DFT results

1. GeSiS3 (P21/c), S-site vacancy (V_S), site multiplicity 4, Wyckoff letter e, coordinates 0.51 0.74 0.8: r²SCAN+rVV10 with HSE06 band edges (remark: further charges may be stable) (2+/0) level relative to the valence band maximum 1.05 eV, (2+/0) level's depth below the conduction band minimum 1.85 eV, (0/2-) level relative to the valence band maximum 2.19 eV, (0/2-) level's depth below the conduction band minimum 0.71 eV
2. Ba5Pt2O9 (P321), Ba-site vacancy (V_Ba), crystallographic site 1a located at 0, 0, 0: DFT-HSE06 (remark: further charges may be stable) (1-/2-) level relative to the valence band maximum 0.77 eV, (1-/2-) level's depth below the conduction band minimum 2.91 eV
3. Ga2SiS (I-42d), Si antisite on the S site (Si_S): DFT-HSE06 (0/1-) level relative to the valence band maximum 0.68 eV, (0/1-) level's depth below the conduction band minimum 1.44 eV, (1-/2-) level relative to the valence band maximum 1.01 eV, (1-/2-) level's depth below the conduction band minimum 1.10 eV
4. Sr2ZnPdO5 (Cmc21), Zn on Sr's site, site 4a at 0 0.1 0: DFT-HSE06 (2+/0) level relative to the valence band maximum 0.34 eV, (2+/0) level's depth below the conduction band minimum 1.57 eV
5. alpha-Si3N4, As replacing N (As_N), 6c site (0.0, 0.69, 0.04): r²SCAN with HSE06 band edges (remark: further charges may be stable) (0/2-) level relative to the valence band maximum 5.26 eV, (0/2-) level's depth below the conduction band minimum 0.87 eV, (2-/3-) level relative to the valence band maximum 5.73 eV, (2-/3-) level's depth below the conduction band minimum 0.41 eV, (3-/4-) level relative to the valence band maximum 5.81 eV, (3-/4-) level's depth below the conduction band minimum 0.33 eV
6. B1 AlN, Tm replacing Al (Tm_Al): r²SCAN with HSE06 band edges (remark: 4f levels left out) (0/1-) level relative to the valence band maximum 5.83 eV, (0/1-) level's depth below the conduction band minimum 0.23 eV
7. PtTeSe4 (C2/m), Al replacing Te (Al_Te): DFT-HSE06 (0/1-) level relative to the valence band maximum 0.00 eV, (0/1-) level's depth below the conduction band minimum 0.43 eV
8. MgP4 (P21/c), H interstitial (H_i): DFT-HSE06 (remark: further charges may be stable) (1+/1-) level relative to the valence band maximum 1.14 eV, (1+/1-) level's depth below the conduction band minimum 0.07 eV
9. InAl7N8 (Cm), interstitial H: r²SCAN with HSE06 band edges (1+/1-) level relative to the valence band maximum 3.22 eV, (1+/1-) level's depth below the conduction band minimum 1.31 eV
10. NaCa2Si3O8(OH) (P-1), Li on Ca's site, site 2i at 0.36 0.42 0.15: r²SCAN with HSE06 band edges (remark: further charges may be stable) (0/1-) level relative to the valence band maximum 2.14 eV, (0/1-) level's depth below the conduction band minimum 4.62 eV
11. MgAl2Se4 (R-3m), Al interstitial (Al_i): DFT-HSE06 (remark: further charges may be stable) (3+/2+) level relative to the valence band maximum 0.62 eV, (3+/2+) level's depth below the conduction band minimum 1.46 eV, (2+/1+) level relative to the valence band maximum 0.68 eV, (2+/1+) level's depth below the conduction band minimum 1.40 eV, (1+/0) level relative to the valence band maximum 2.04 eV, (1+/0) level's depth below the conduction band minimum 0.04 eV
12. Cd4ZnS5 (R3m), Li on Zn's site: r²SCAN with HSE06 band edges (1+/0) level relative to the valence band maximum 0.16 eV, (1+/0) level's depth below the conduction band minimum 2.04 eV, (0/1-) level relative to the valence band maximum 0.35 eV, (0/1-) level's depth below the conduction band minimum 1.84 eV
13. BaSb2F12 (P-1), F-site vacancy (V_F), site multiplicity 2, Wyckoff letter i, coordinates 0.46, 0.78, 0.09: DD-RSH-CAM (remark: further charges may be stable) (1+/0) level relative to the valence band maximum 8.33 eV, (1+/0) level's depth below the conduction band minimum 3.36 eV, (0/1-) level relative to the valence band maximum 8.65 eV, (0/1-) level's depth below the conduction band minimum 3.04 eV
14. wadeite (K2ZrSi3O9), O-site vacancy (V_O), site multiplicity 6, Wyckoff letter h, frac. coords 0.48 0.39 0.25: DFT-HSE06 (2+/0) level relative to the valence band maximum 3.09 eV, (2+/0) level's depth below the conduction band minimum 3.59 eV
15. SrAgAsO4 (Cmcm), Si replacing As (Si_As): DFT-HSE06 (remark: further charges may be stable) (0/1-) level relative to the valence band maximum 0.60 eV, (0/1-) level's depth below the conduction band minimum 2.52 eV
16. Pb2B2O5 (P1), interstitial Pb: DFT-HSE06 (remark: further charges may be stable) (2+/1+) level relative to the valence band maximum 2.15 eV, (2+/1+) level's depth below the conduction band minimum 1.61 eV, (1+/0) level relative to the valence band maximum 2.69 eV, (1+/0) level's depth below the conduction band minimum 1.07 eV